Computed values

We ran DFT-r2SCAN on post-perovskite MgGeO₃ and found that its volume of the conventional unit cell is 181.8 Å³ and its number of formula units Z is 4.
When Sc₇InO₁₂ (space group Pm) is calculated with SevenNet-0 (machine-learned potential), the volume of the conventional unit cell (20 atoms) is 215.8 Å³.
When GaAlSb₂ (space group R3m) is calculated with PET-OMAD-S (machine-learned potential), the volume of the conventional unit cell (hexagonal axes, 12 atoms) is 346.0 Å³.
We ran DFT-PBE on Tb₄Mn₇Si₆ (space group Im3̄m) and found that its volume of the conventional unit cell is 567.8 Å³ and its number of atoms in the cell is 34.
We ran MACE-MPA-0 (machine-learned potential) on CaAuGe (space group P6₃/mmc) and found that its volume of the conventional unit cell (Z = 2) is 133.6 Å³.
When B₂AsN (space group P4̄m2) is calculated with DFT-HSE06, the volume of the conventional unit cell is 111.9 Å³ and the number of formula units Z is 3.
When ScSnO (space group P4/nmm) is calculated with DFT-PBEsol, the volume of the conventional unit cell is 102.5 Å³ and the number of formula units Z is 2.
When In₂CN₂O₂ (space group P6₃/mmc) is calculated with SevenNet-l3i5 (machine-learned potential), the volume of the conventional unit cell is 182.5 Å³, the number of atoms in the cell is 14 and the volume per atom is 13.04 Å³.